Calculated properties

SrCd2As2 (P-3m1)
functional: r2SCAN + spin-orbit coupling
remark: The undoped crystal's own electrons and holes change the coefficient by 10 μV/K or more up to 10¹⁸ per cm³ at 900 K, and the second set's often at heavier doping and lower temperature too. Those values hang on the gap, and on giving electrons and holes the same relaxation time. r2SCAN usually makes a gap too narrow. HSE06 gives these bands a gap of 0.84 eV
undoped Seebeck coefficient at 600 K in the density-of-states scattering model: -521 μV K⁻¹
undoped Seebeck coefficient at 900 K in the density-of-states scattering model: -357 μV K⁻¹

orthorhombic Zr3Ni4Ge4 (Immm, no. 71)
functional: r2SCAN + spin-orbit coupling
remark: The undoped crystal's own electrons and holes change the coefficient by 10 μV/K or more up to 10²⁰ per cm³ at 300 K, up to 10²¹ at 600 K and up to 10²¹ at 900 K, and the second set's often at heavier doping and lower temperature too. Those values hang on the overlap, and on giving electrons and holes the same relaxation time. HSE06 gives these bands no gap
undoped Seebeck coefficient at 300 K in the density-of-states scattering model: 81 μV K⁻¹
undoped Seebeck coefficient at 600 K in the density-of-states scattering model: 62 μV K⁻¹
undoped Seebeck coefficient at 900 K in the density-of-states scattering model: 38 μV K⁻¹

monoclinic BaWN3 (C2/m, no. 12)
functional: r2SCAN + spin-orbit coupling
remark: The undoped crystal's own electrons and holes change the coefficient by 10 μV/K or more up to 10¹⁸ per cm³ at 900 K, and the second set's often at heavier doping and lower temperature too. Those values hang on the gap, and on giving electrons and holes the same relaxation time. r2SCAN usually makes a gap too narrow. HSE06 gives these bands a gap of 2.02 eV
undoped Seebeck coefficient at 900 K in the density-of-states scattering model: -128 μV K⁻¹

orthorhombic Bi2OS2 (Cmc21, no. 36)
functional: HSE06 + spin-orbit coupling
undoped Seebeck coefficient at 900 K in the density-of-states scattering model: -552 μV K⁻¹

Ti2InC (P63/mmc)
functional: r2SCAN + spin-orbit coupling
remark: The undoped crystal's own electrons and holes change the coefficient by 10 μV/K or more up to 10²¹ per cm³ at 300 K, up to 10²¹ at 600 K and up to 10²¹ at 900 K, and the second set's often at heavier doping and lower temperature too. Those values hang on the overlap, and on giving electrons and holes the same relaxation time. r2SCAN can close a real gap. HSE06 gives these bands no gap
undoped Seebeck coefficient at 300 K in the density-of-states scattering model: 4 μV K⁻¹
undoped Seebeck coefficient at 600 K in the density-of-states scattering model: 7 μV K⁻¹
undoped Seebeck coefficient at 900 K in the density-of-states scattering model: 10 μV K⁻¹

monoclinic Ga3AsSe3 (Cm, no. 8)
functional: HSE06 + spin-orbit coupling
undoped Seebeck coefficient at 900 K in the density-of-states scattering model: -696 μV K⁻¹

AgBiSeS (P63mc)
functional: HSE06 + spin-orbit coupling
undoped Seebeck coefficient at 600 K in the density-of-states scattering model: -679 μV K⁻¹
undoped Seebeck coefficient at 900 K in the density-of-states scattering model: -442 μV K⁻¹

AgInSeS (I212121)
functional: HSE06 + spin-orbit coupling
undoped Seebeck coefficient at 900 K in the density-of-states scattering model: -684 μV K⁻¹

triclinic InSnSe3 (P-1, no. 2)
functional: r2SCAN + spin-orbit coupling
remark: The undoped crystal's own electrons and holes change the coefficient by 10 μV/K or more up to 10²¹ per cm³ at 300 K, up to 10²¹ at 600 K and up to 10²¹ at 900 K, and the second set's often at heavier doping and lower temperature too. Those values, of which some even have their sign reversed, hang on the overlap, and on giving electrons and holes the same relaxation time. r2SCAN can close a real gap. HSE06 gives these bands no gap
undoped Seebeck coefficient at 300 K in the density-of-states scattering model: 7 μV K⁻¹
undoped Seebeck coefficient at 600 K in the density-of-states scattering model: 9 μV K⁻¹
undoped Seebeck coefficient at 900 K in the density-of-states scattering model: 4 μV K⁻¹

HoMgIn (P-62m)
functional: HSE06
undoped Seebeck coefficient at 300 K in the density-of-states scattering model: 2 μV K⁻¹
undoped Seebeck coefficient at 600 K in the density-of-states scattering model: 4 μV K⁻¹
undoped Seebeck coefficient at 900 K in the density-of-states scattering model: 4 μV K⁻¹

CaAs (P-62m)
functional: HSE06 + spin-orbit coupling
undoped Seebeck coefficient at 300 K in the density-of-states scattering model: -154 μV K⁻¹
undoped Seebeck coefficient at 600 K in the density-of-states scattering model: -88 μV K⁻¹
undoped Seebeck coefficient at 900 K in the density-of-states scattering model: -83 μV K⁻¹

Rh6Sn5B2 (P-62m)
functional: r2SCAN + spin-orbit coupling
remark: The undoped crystal's own electrons and holes change the coefficient by 10 μV/K or more up to 10²¹ per cm³ at 300 K, up to 10²¹ at 600 K and up to 10²¹ at 900 K, and the second set's often at heavier doping and lower temperature too. Those values hang on the overlap, and on giving electrons and holes the same relaxation time. r2SCAN can close a real gap. HSE06 gives these bands no gap
undoped Seebeck coefficient at 300 K in the density-of-states scattering model: -4 μV K⁻¹
undoped Seebeck coefficient at 600 K in the density-of-states scattering model: -3 μV K⁻¹
undoped Seebeck coefficient at 900 K in the density-of-states scattering model: 1 μV K⁻¹

Ag2HgGeTe3Se (Cm)
functional: r2SCAN + spin-orbit coupling
remark: The undoped crystal's own electrons and holes change the coefficient by 10 μV/K or more up to 10¹⁸ per cm³ at 300 K, up to 10¹⁹ at 600 K and up to 10²⁰ at 900 K, and the second set's often at heavier doping and lower temperature too. Those values, of which some even have their sign reversed, hang on the gap, and on giving electrons and holes the same relaxation time. r2SCAN usually makes a gap too narrow. HSE06 gives these bands a gap of 0.38 eV
undoped Seebeck coefficient at 300 K in the density-of-states scattering model: -95 μV K⁻¹
undoped Seebeck coefficient at 600 K in the density-of-states scattering model: -108 μV K⁻¹
undoped Seebeck coefficient at 900 K in the density-of-states scattering model: -99 μV K⁻¹

tetragonal ordered GaSb0.75As0.25 (I-42m, no. 121)
functional: r2SCAN + spin-orbit coupling
remark: The undoped crystal's own electrons and holes change the coefficient by 10 μV/K or more up to 10¹⁸ per cm³ at 600 K and up to 10¹⁹ at 900 K, and the second set's often at heavier doping and lower temperature too. Those values, of which some even have their sign reversed, hang on the gap, and on giving electrons and holes the same relaxation time. r2SCAN usually makes a gap too narrow. HSE06 gives these bands a gap of 0.73 eV
undoped Seebeck coefficient at 300 K in the density-of-states scattering model: -534 μV K⁻¹
undoped Seebeck coefficient at 600 K in the density-of-states scattering model: -265 μV K⁻¹
undoped Seebeck coefficient at 900 K in the density-of-states scattering model: -182 μV K⁻¹

BiSbS3 (Pnma)
functional: r2SCAN + spin-orbit coupling
remark: The undoped crystal's own electrons and holes change the coefficient by 10 μV/K or more up to 10¹⁸ per cm³ at 900 K, and the second set's often at heavier doping and lower temperature too. Those values hang on the gap, and on giving electrons and holes the same relaxation time. r2SCAN usually makes a gap too narrow. HSE06 gives these bands a gap of 1.39 eV
undoped Seebeck coefficient at 600 K in the density-of-states scattering model: -870 μV K⁻¹
undoped Seebeck coefficient at 900 K in the density-of-states scattering model: -584 μV K⁻¹